{"compound": "copper tin vanadium sulfide (CuSnVS₄)", "space_group": "#74", "method": "r²SCAN", "electrons per atom (filled shells, Cu 3d)": 9.7, "band centre from the Fermi level (filled shells, Cu 3d) [eV]": -1.87, "electrons per atom (filled shells, Sn 5s)": 1.2, "band centre from the Fermi level (filled shells, Sn 5s) [eV]": -8.25, "electrons per atom (filled shells, Sn 5p)": 1.9, "electrons per atom (filled shells, V 3d)": 3.6}
{"compound": "double perovskite Ba2YBiO6", "space_group": "Fm-3m", "method": "r²SCAN", "electrons per atom (filled shells, Ba 5p)": 5.9, "band centre from the valence band top (filled shells, Ba 5p) [eV]": -10.81, "electrons per atom (filled shells, Y 4d)": 1.4, "band centre from the valence band top (filled shells, Y 4d) [eV]": -2.19, "electrons per atom (filled shells, Bi 6s)": 0.9, "band centre from the valence band top (filled shells, Bi 6s) [eV]": -8.16}
{"compound": "CsLiSeO3·2H2O", "space_group": "Cm", "method": "r²SCAN", "electrons per atom (filled shells, O 2p)": 5.0, "band centre from the valence band top (filled shells, O 2p) [eV]": -2.85}
{"compound": "La6O8Se", "space_group": "R-3", "method": "r²SCAN", "electrons per atom (filled shells, Se 4p)": 4.5, "band centre from the valence band top (filled shells, Se 4p) [eV]": -0.75}
{"compound": "Ag₆S₂F", "space_group": "#12", "method": "r²SCAN", "electrons per atom (filled shells, Ag 4d)": 9.8, "band centre from the Fermi level (filled shells, Ag 4d) [eV]": -4.16, "electrons per atom (filled shells, S 3p)": 4.9, "band centre from the Fermi level (filled shells, S 3p) [eV]": -3.58, "electrons per atom (filled shells, F 2p)": 5.7, "band centre from the Fermi level (filled shells, F 2p) [eV]": -4.98}
{"compound": "Ba₂HCl₂F", "space_group": "#129", "method": "r²SCAN", "electrons per atom (filled shells, Ba 5p)": 6.0, "band centre from the valence band top (filled shells, Ba 5p) [eV]": -11.12, "electrons per atom (filled shells, H 1s)": 1.7, "band centre from the valence band top (filled shells, H 1s) [eV]": -0.12, "electrons per atom (filled shells, Cl 3p)": 5.8, "band centre from the valence band top (filled shells, Cl 3p) [eV]": -2.20}
{"compound": "Ta-Pd-Pt compound TaPd₂Pt", "space_group": "#139", "method": "r²SCAN", "electrons per atom (filled shells, Ta 5d)": 3.7, "band centre from the Fermi level (filled shells, Ta 5d) [eV]": -3.48, "electrons per atom (filled shells, Pd 4d)": 9.2, "band centre from the Fermi level (filled shells, Pd 4d) [eV]": -3.57, "electrons per atom (filled shells, Pt 5d)": 8.9, "band centre from the Fermi level (filled shells, Pt 5d) [eV]": -3.86}
{"compound": "Sc5GaSn3", "space_group": "P63/mcm", "method": "r²SCAN", "electrons per atom (filled shells, Sc 3d)": 1.9, "band centre from the Fermi level (filled shells, Sc 3d) [eV]": -1.53, "electrons per atom (filled shells, Ga 4s)": 1.3, "band centre from the Fermi level (filled shells, Ga 4s) [eV]": -6.30, "electrons per atom (filled shells, Ga 4p)": 2.3, "band centre from the Fermi level (filled shells, Ga 4p) [eV]": -2.43}
{"compound": "BiCo(PO₄)₂", "space_group": "#164", "method": "r2SCAN+U", "electrons per atom (filled shells, Bi 6s)": 1.9, "band centre from the valence band top (filled shells, Bi 6s) [eV]": -8.43, "electrons per atom (filled shells, Bi 6p)": 1.1, "band centre from the valence band top (filled shells, Bi 6p) [eV]": -3.83, "electrons per atom (filled shells, Co 3d)": 6.7, "band centre from the valence band top (filled shells, Co 3d) [eV]": -4.96}
{"compound": "C₂₂H₁₄O₃", "space_group": "#2", "method": "r2SCAN+rVV10", "electrons per atom (filled shells, C 2p)": 2.8, "band centre from the valence band top (filled shells, C 2p) [eV]": -4.52, "electrons per atom (filled shells, H 1s)": 0.7, "band centre from the valence band top (filled shells, H 1s) [eV]": -5.36, "electrons per atom (filled shells, O 2p)": 4.5, "band centre from the valence band top (filled shells, O 2p) [eV]": -3.80}
{"compound": "CeHPo", "space_group": "#187", "method": "r²SCAN", "electrons per atom (filled shells, Po 6p)": 4.3, "band centre from the valence band top (filled shells, Po 6p) [eV]": -2.35}
{"compound": "K₇SrLu₂B₁₅O₃₀", "space_group": "#155", "method": "r²SCAN", "electrons per atom (filled shells, K 3p)": 6.0, "band centre from the valence band top (filled shells, K 3p) [eV]": -11.39, "electrons per atom (filled shells, Lu 5d)": 1.2, "band centre from the valence band top (filled shells, Lu 5d) [eV]": -2.73, "electrons per atom (filled shells, Lu 4f)": 14, "band centre from the valence band top (filled shells, Lu 4f) [eV]": -1.14}